Computed values

Q: What does optB88-vdW give for Zr2NiPd (Pmc21) (remark: doubtful: it includes the strain energy of another functional's geometry)?
A: The E<sub>form</sub> is -0.57 eV per atom.

Task: estimate the DFT (r2SCAN) result for NbNaO<sub>2</sub> (P6<sub>3</sub>/mmc).
Answer: E<sub>form</sub> -2.47 eV per atom

Q: What does PBEsol+D3(BJ) give for LuSbCl6 (C2)?
A: The E<sub>form</sub> is -1.87 eV per atom.

Q: What does DFT (r2SCAN) give for Fe<sub>4</sub>MnSiB<sub>2</sub> (C2/m)?
A: The E<sub>form</sub> is -0.30 eV per atom.

Task: estimate the DFT (r2SCAN) result for OsMgB<sub>2</sub> (Pnma).
Answer: E<sub>form</sub> -0.18 eV per atom

Task: estimate the hybrid DFT (HSE06) result for ScHfTi2N4 (P2/m) (remark: doubtful: it includes the strain energy of another functional's geometry).
Answer: E<sub>form</sub> -1.88 eV per atom

Q: What does DFT (r2SCAN) give for Sr<sub>3</sub>Cs<sub>4</sub>F<sub>10</sub> (I4/mmm)?
A: The E<sub>form</sub> is -3.57 eV per atom.

Task: estimate the DFT (r2SCAN) result for ScHf3C2Se2 (P3m1).
Answer: E<sub>form</sub> -1.33 eV per atom